[r2SCAN] Si₄N₂O₅ glass, Cu at an interstitial site, averaged over sites, Fermi level at the valence band maximum, referenced to fcc Cu (remark: the same calculation in HSE06 failed its lab check in oxides; a learned potential made the glass): formation energy (charge +2) = 1.05 eV, formation energy (charge +1) = 0.35 eV, formation energy (charge 0) = 3.16 eV, formation energy (charge -1) = 5.34 eV
[r2SCAN] amorphous Y2O3, interstitial Cu, mean over sites, Fermi level at the valence band's top, against fcc Cu (remark: the same calculation in HSE06 failed its lab check; a learned potential made the glass): formation energy (charge +3) = -2.39 eV, formation energy (charge +2) = -2.27 eV, formation energy (charge +1) = -1.25 eV, formation energy (charge 0) = 2.29 eV, formation energy (charge -1) = 5.23 eV
[r2SCAN] SiO₂ glass, Se incorporated on the Si site, ⟨E_f⟩ over sites, E_F − E_VBM = 0 eV, elemental reservoirs: Se in its trigonal structure and Si (remark: the same calculation in HSE06 failed its lab check; a learned potential made the glass): formation energy (charge +2) = 7.98 eV, formation energy (charge +1) = 7.76 eV, formation energy (charge 0) = 8.34 eV, formation energy (charge -1) = 12.94 eV
[r2SCAN] La₂O₃ glass, P incorporated on the La site, mean over sites, Fermi level at the valence band's top, against black P and double hcp La (remark: the same calculation in HSE06 failed its lab check; a learned potential made the glass): formation energy (charge +2) = -1.49 eV, formation energy (charge +1) = 1.71 eV, formation energy (charge 0) = 3.16 eV, formation energy (charge -1) = 6.29 eV
[HSE06] HfO₂ glass, H incorporated on the O site, site average at E_F = E_v, μ values from the H₂ and O₂ molecules (remark: this method failed its lab check; a learned potential made the glass; the carrier often lies away from the defect): formation energy (charge -1) = 10.22 eV
[r2SCAN] GeO₂ glass, N at an interstitial site, mean of the individual site values, E_F at the valence band top, Δμ = 0 relative to the N₂ molecule (remark: the same calculation in HSE06 failed its lab check; a learned potential made the glass): formation energy (charge +1) = 1.82 eV, formation energy (charge 0) = 3.31 eV, formation energy (charge -1) = 6.24 eV, formation energy (charge -2) = 10.47 eV
[r2SCAN] TiO₂ glass, O vacancy defect, mean of the individual site values, E_F at the valence band top, Δμ = 0 relative to the O₂ molecule (remark: the same calculation in HSE06 failed its lab check; a learned potential made the glass): formation energy (charge +2) = -1.63 eV, formation energy (charge 0) = 4.07 eV